Computed values

Bi1 Ga4 P3 in P-43m / PBEsol+D3(BJ) / cell volume V: 178.8 Å³ / number of atoms in the cell: 8
Co1 Hf1 Mn1 Rh1 in F-43m / PET-OMat-S (machine-learned potential) / cell volume V (16 atoms): 238.4 Å³
Li3Al2 in R-3m / AM05 / cell volume V (hexagonal axes, Z = 3): 238.2 Å³ / volume per atom: 15.88 Å³
Gd1 Ge1 O1 in C2/m / DFT (PBEsol) / cell volume V: 214.3 Å³ / number of atoms in the cell: 12
La1 Li1 Sn2 in Cmcm / DFT (PBEsol) / cell volume V: 389.0 Å³ / number of formula units Z: 4
β-dichromium nitride in P-31m / r2SCAN meta-GGA / cell volume V (Z = 3): 85.22 Å³ / volume per atom: 9.469 Å³
Pt1 S4 Sc2 in Cmmm / r2SCAN+rVV10 / cell volume V: 266.6 Å³ / number of atoms in the cell: 14
La2PdAg in Amm2 / r2SCAN meta-GGA / cell volume V (Z = 2): 217.8 Å³
Al5 As4 Sb1 in Imm2 / MACE-MPA-0 (machine-learned potential) / cell volume V: 488.3 Å³ / number of formula units Z: 2
BaRaCaSeO6 in F-43m / DFT (PBEsol) / cell volume V (Z = 4): 557.4 Å³
ordered In0.4Al0.4Ga0.2P0.8As0.2 in Imm2 / HSE06 hybrid DFT / cell volume V (20 atoms): 456.4 Å³ / volume per atom: 22.82 Å³
Lu1 N2 Y1 in P-3m1 / MACE-MPA-0 (machine-learned potential) / cell volume V: 169.5 Å³ / number of formula units Z: 3